Calculated properties

According to r2SCAN+rVV10, PtSeS (C2/m) has an average volume per atom of 21.4 A^3/atom. According to r2SCAN, AgZnAl2 (C2/m) has a L* (CIELAB colour) of 90, a CIELAB a* of 2, a b* (CIELAB color) of 0.00 and a CIELAB chroma of 3. According to r2SCAN+rVV10 shifted to the HSE06 gap, Pt(NO3)2 (P21/c) has a refractive index in the long-wavelength limit of 1.98, an optical dielectric constant of 3.90, a real refractive index (589 nm) of 2.05, a long-wavelength birefringence of 0.151, a birefringence at 589 nm of 0.171 and an Abbe number V_d of 17. According to HSE06 + SOC, positive charge carriers (holes) in BiSeI (Pnma) has a S (300 K, doping 1e+18 cm⁻³) of 599 μV/K, a S (300 K, doping 1e+19 cm⁻³) of 402 μV/K, a S (300 K, doping 1e+20 cm⁻³) of 214 μV/K and a S (300 K, doping 1e+21 cm⁻³) of 72 μV/K. At the r2SCAN+rVV10 level, the (1110) surface of Mg2Cd3Se5 (I-4m2) (ending in Mg2Cd3Se5 over Mg2Cd3Se5) shows a mean in-plane tensile surface stress of 0.2 N/m. At the r2SCAN level, RhSn (P63/mmc) shows a shear modulus G of 47.3 GPa, an E-modulus of 128 GPa, a negative ratio of transverse to axial strain of 0.36, a crystal density of 9.66 g/cm^3, a bulk modulus of elasticity of 147 GPa and a universal anisotropy factor A_U of 3.4. According to r2SCAN, BaRuTeO6 (P312) has a 298 K rms displacement ⟨u_c²⟩^(1/2) of oxygen atoms of 0.099 Å and a u_rms,⊥c(O, 298 K) of 0.094 Å. At the HSE06 level, Nb3SiTe6 (Pnma) shows a calculated energy gap of 0.00 eV.